Calculated properties

Q: What does r²SCAN + spin-orbit coupling give for Ag3TaSe4 (space group P-43m, No. 215)?
A: The spin-orbit split-off energy is 0.063 eV, the spin-orbit-induced spin splitting in the valence band is 0.00 meV, the conduction-band spin splitting is 13 meV and the CB spin-splitting coefficient α is 0.21 eV Å.

Task: estimate the r²SCAN + spin-orbit coupling result for LaCuSe2 (space group P2/m, No. 10).
Answer: spin-orbit split-off energy 0.16 eV, spin-orbit-induced spin splitting in the valence band 0.00 meV, valence-band linear Rashba/Dresselhaus spin-splitting coefficient 0.00 eV Å, conduction-band spin splitting 0.00 meV and CB spin-splitting coefficient α 0.00 eV Å

Q: What does r²SCAN + spin-orbit coupling give for CuGa3As2Se2 (space group P-4m2)?
A: The spin-orbit split-off energy is 0.13 eV, the spin-orbit-induced spin splitting in the valence band is 0.00 meV, the valence-band linear Rashba/Dresselhaus spin-splitting coefficient is 0.11 eV Å, the conduction-band spin splitting is 0.00 meV and the CB spin-splitting coefficient α is 0.20 eV Å.

Q: What does r²SCAN + spin-orbit coupling give for Cd2TeSe (space group I-42d, No. 122)?
A: The spin-orbit split-off energy is 0.61 eV, the spin-orbit-induced spin splitting in the valence band is 0.00 meV and the conduction-band spin splitting is 0.00 meV.

Q: What does r²SCAN + spin-orbit coupling give for In4GeS4 (space group Pa-3, No. 205)?
A: The spin-orbit split-off energy is 0.11 eV, the spin-orbit-induced spin splitting in the valence band is 0.00 meV, the valence-band linear Rashba/Dresselhaus spin-splitting coefficient is 0.00 eV Å, the conduction-band spin splitting is 0.00 meV and the CB spin-splitting coefficient α is 0.00 eV Å.

Task: estimate the r²SCAN + spin-orbit coupling result for Na2CdTeS (space group P3m1, No. 156).
Answer: spin-orbit split-off energy 0.59 eV, spin-orbit-induced spin splitting in the valence band 0.00 meV, conduction-band spin splitting 8 meV and CB spin-splitting coefficient α 0.46 eV Å

Task: estimate the r²SCAN + spin-orbit coupling result for Sr3Ca3SnS8 (space group R-3m, No. 166).
Answer: spin-orbit split-off energy 0.10 eV, spin-orbit-induced spin splitting in the valence band 0.00 meV, valence-band linear Rashba/Dresselhaus spin-splitting coefficient 0.00 eV Å, conduction-band spin splitting 0.00 meV and CB spin-splitting coefficient α 0.00 eV Å

Q: What does r²SCAN + spin-orbit coupling give for Hg2SnSe4 (space group I-4, No. 82)?
A: The spin-orbit split-off energy is 0.29 eV, the spin-orbit-induced spin splitting in the valence band is 0.00 meV, the valence-band linear Rashba/Dresselhaus spin-splitting coefficient is 0.05 eV Å and the conduction-band spin splitting is 0.00 meV.

Q: What does r²SCAN + spin-orbit coupling give for K2CaSnSe4 (space group I-42m, No. 121)?
A: The spin-orbit split-off energy is 0.20 eV, the spin-orbit-induced spin splitting in the valence band is 11 meV, the valence-band linear Rashba/Dresselhaus spin-splitting coefficient is 0.17 eV Å and the conduction-band spin splitting is 0.00 meV.

Q: What does r²SCAN + spin-orbit coupling give for PbFCl-type strontium bromide fluoride?
A: The spin-orbit split-off energy is 0.50 eV, the spin-orbit-induced spin splitting in the valence band is 0.00 meV, the valence-band linear Rashba/Dresselhaus spin-splitting coefficient is 0.00 eV Å, the conduction-band spin splitting is 0.00 meV and the CB spin-splitting coefficient α is 0.00 eV Å.

Q: What does r²SCAN + spin-orbit coupling give for Tl6MgI2Br6 (space group Fm-3m, No. 225)?
A: The spin-orbit split-off energy is 0.41 eV, the spin-orbit-induced spin splitting in the valence band is 0.00 meV, the valence-band linear Rashba/Dresselhaus spin-splitting coefficient is 0.00 eV Å, the conduction-band spin splitting is 0.00 meV and the CB spin-splitting coefficient α is 0.00 eV Å.

Task: estimate the r²SCAN + spin-orbit coupling result for BaN2Br2 (space group P-3m1).
Answer: spin-orbit split-off energy 0.50 eV, spin-orbit-induced spin splitting in the valence band 0.00 meV, valence-band linear Rashba/Dresselhaus spin-splitting coefficient 0.00 eV Å, conduction-band spin splitting 0.00 meV and CB spin-splitting coefficient α 0.00 eV Å